Simulation summary

compound, space group, functional, result, experiment
trigonal AlPO4(10-10)/rhombohedral RbLuS2(10-14) junction, -, r2SCAN+rVV10, shortest distance across 2.08 Å, -
Li2PdO2, "Immm, no. 71", r²SCAN, density 4.89 g/cm³; energy above competing phases -37 meV/atom; cohesive energy 4.08 eV/atom, "density 4.85 g/cm³ (Li2CuO2 type, single crystal, X-ray density, single-crystal X-ray diffraction)"
Ga8BiAs7, "F-43m, no. 216", r²SCAN, mean linear thermal expansion (100 K) 3.5 ppm/K; mean linear thermal expansion (200 K) 6.3 ppm/K; mean linear thermal expansion (300 K) 7.1 ppm/K; mean linear thermal expansion (400 K) 7.4 ppm/K; mean linear thermal expansion (500 K) 7.6 ppm/K; mean linear thermal expansion (700 K) 7.7 ppm/K, -
Mg2CdZn2Te5, "I-4m2, no. 119", r2SCAN+rVV10, elastic constant (C11) 71.2 GPa; elastic constant (C12) 22.7 GPa; elastic constant (C13) 37.1 GPa; elastic constant (C33) 60.2 GPa; elastic constant (C44) 22.1 GPa; elastic constant (C66) 10.0 GPa, -
MgBe2H6, "Ibam, no. 72", r2SCAN shifted to the HSE06 gap, onset of direct absorption at 1 per μm 6.39 eV; calculated onset above band gap 0.11 eV; onset of direct absorption at 10 per μm 7.20 eV; direct absorption at 589 nm 0.00 per μm; efficiency of an ideal solar cell 0.5 μm thick by direct absorption 0.0 %, -
CuTi2O2(PO4)2, "P21/c, no. 14", r2SCANh, calculated least direct gap 2.98 eV; density 3.62 g/cm³; energy above competing phases -5 meV/atom, "density 3.729 g/cm³ (α, powder, calculated from X-ray cell, X-ray diffraction)"
ilmenite-type MnVO3, "P-1, no. 2", HSE, calculated least direct gap 2.70 eV, -
YMoO3, Pnma, r2SCAN+U, mean electron mass 1.20 electron masses, -